At the DFT (PBEsol) level, Al2NP [No. 31] shows a volume of the unit cell of 116.5 Å³, a number of atoms in the cell of 8 and a volume per atom of 14.57 Å³. At the hybrid DFT (HSE06) level, 15R-zinc(II) sulfide shows a volume of the unit cell (hexagonal axes) of 601.4 Å³ and a number of atoms in the cell of 30. According to DFT (r2SCAN), AmTi2O6 [C2/m] has a volume of the unit cell of 220.5 Å³, a number of formula units Z of 2 and a volume per atom of 12.25 Å³. At the DFT (PBE) level, RbLaSe2 [No. 166] shows a volume of the unit cell (hexagonal axes, Z = 3) of 416.8 Å³. At the hybrid DFT (HSE06) level, Ag2Cu3 [No. 12] shows a volume of the unit cell of 143.8 Å³ and a number of atoms in the cell of 10. At the DFT (PBEsol) level, C14 Laves phase NbFe2 [P63/mmc] (remark: doubtful) shows a volume of the unit cell of 149.4 Å³ and a number of atoms in the cell of 12. At the DFT (PBEsol) level, Sc7Ge2Te2 [No. 44] shows a volume of the unit cell (Z = 2) of 476.7 Å³. According to revTPSS, InY2AlN4 [No. 82] has a volume of the unit cell of 246.4 Å³, a number of formula units Z of 2 and a volume per atom of 15.40 Å³. According to DFT (r2SCAN), LiBi3O4Br2 [No. 38] has a volume of the unit cell of 384.0 Å³ and a number of atoms in the cell of 20. At the DFT (PBEsol) level, Na4GaI3Cl2 [No. 8] shows a volume of the unit cell of 579.1 Å³, a number of atoms in the cell of 20 and a volume per atom of 28.96 Å³. At the SOGGA level, HT-TiPtGe shows a volume of the unit cell (Z = 4) of 182.0 Å³ and a volume per atom of 15.17 Å³. According to optB86b-vdW, AlSb [F-43m] has a volume of the unit cell of 237.0 Å³ and a number of formula units Z of 4. According to DFT (r2SCAN), Ti3CN2 [No. 164] has a volume of the unit cell (6 atoms) of 58.14 Å³. According to rigid-ion Morse (force field), olivine magnesium orthogermanate has a volume of the unit cell of 312.3 Å³ and a number of atoms in the cell of 28. According to DFT (r2SCAN), indium(III) arsenate [No. 60] has a volume of the unit cell (24 atoms) of 264.5 Å³. At the PET-OMat-S (machine-learned potential) level, KCdAs [No. 129] shows a volume of the unit cell of 172.1 Å³ and a number of formula units Z of 2.